{"compound": "Ba3V2Se8", "space_group": "R-3m, #166", "method": "r²SCAN+rVV10", "VB1–VB2 splitting [eV]": 0.16}
{"compound": "AgNiFeHfO5", "space_group": "Pmn21, #31", "method": "r²SCAN+U", "volume per atom [A^3/atom]": 12.3}